Calculated properties

Li7TlAg32F40 in P1 by r2SCAN meta-GGA -> cell volume (Z = 1) 1054 Å³
Cs₃BP₂ in No. 15 by r2SCAN meta-GGA -> volume of the unit cell 933.1 Å³, number of formula units Z 4
NiWO₄ (nickel tungsten oxide) in No. 14 by r²SCAN+U+rVV10 -> unit cell volume 129.8 Å³, number of atoms in the cell 12
TiPt₂O₆ (titanium platinum oxide) in No. 162 by PET-OMat-S (machine-learned potential) -> unit cell volume 97.75 Å³, number of atoms in the cell 9
Li₆C₃Cl₂ in No. 61 by HSE06 hybrid DFT -> cell volume (Z = 4) 577.7 Å³, volume per atom 13.13 Å³
intermetallic ScZrIr₂ in No. 123 by DFT (PBEsol) -> unit cell volume 67.22 Å³, number of formula units Z 1
intermetallic Cu₂Al in No. 141 by PET-OMat-S (machine-learned potential) -> cell volume 305.0 Å³, number of atoms in the cell 24, volume per atom 12.71 Å³
Mo₂N₃ (molybdenum nitride) in No. 164 by r²SCAN+rVV10 -> volume of the unit cell 48.05 Å³, number of formula units Z 1
Fe₂SeTe in No. 129 by PBE+D3(BJ) -> cell volume 151.2 Å³, number of formula units Z 2
SnGeSi₁₄ in No. 115 by PET-OMat-S (machine-learned potential) -> volume of the conventional unit cell 342.1 Å³, number of formula units Z 1
Hg11Ga4P4Cl16 in C2/m by r²SCAN+rVV10 -> conventional cell volume (Z = 2) 2012 Å³
intermetallic WNi in No. 63 by HSE06 hybrid DFT -> volume of the conventional unit cell 103.5 Å³, number of formula units Z 4
intermetallic RuRhCo₂Al₄ in No. 139 by SevenNet-l3i5 (machine-learned potential) -> conventional cell volume 202.4 Å³, number of atoms in the cell 16
LiCoBeAl in P4mm by r2SCAN meta-GGA -> cell volume 47.16 Å³, number of atoms in the cell 4
LiCuFe2S4 in Fmm2 by r2SCAN meta-GGA -> volume of the conventional unit cell (Z = 4) 644.2 Å³
InGaTe2 in P-6m2 by PBE+D3(BJ) -> conventional cell volume (8 atoms) 260.0 Å³
CsTiNb₂W₈Si₂₂N₄₄ in No. 6 by r2SCAN meta-GGA -> cell volume V 1052 Å³, number of formula units Z 1
CsAuC₂N₂ in No. 148 by SevenNet-0 (machine-learned potential) -> unit cell volume (hexagonal axes, 54 atoms) 1699 Å³, volume per atom 31.47 Å³
ZrGe₂SiO₈ in No. 65 by DFT (PBEsol) -> unit cell volume 236.1 Å³, number of atoms in the cell 24, volume per atom 9.839 Å³
γ-In₂S₃ by PBE+D3(BJ) -> unit cell volume 112.2 Å³, number of atoms in the cell 5
Mg₃ZnCdO₅ (magnesium zinc cadmium oxide) in No. 10 by SevenNet-0 (machine-learned potential) -> volume of the unit cell 212.2 Å³, number of atoms in the cell 20
CaScCu2Al2 in P-3m1 by LAK -> unit-cell volume (Z = 1) 118.0 Å³
Tl2Ga3P3S3 in Pm by PBEsol+D3 -> unit cell volume 251.3 Å³, number of atoms in the cell 11
ReMn₃As₄ (rhenium manganese arsenide) in No. 6 by r2SCAN meta-GGA -> unit-cell volume 134.2 Å³, number of formula units Z 1